DFT results

We ran PET-OMat-S (machine-learned potential) on Pt4 S3 Se4 Te1 (P3m1) (remark: doubtful: it includes the strain energy of another functional's geometry) and found that its PtSeTe–PtSeS mixing energy (P3m1 endmembers as reference) is 9.884 meV per atom.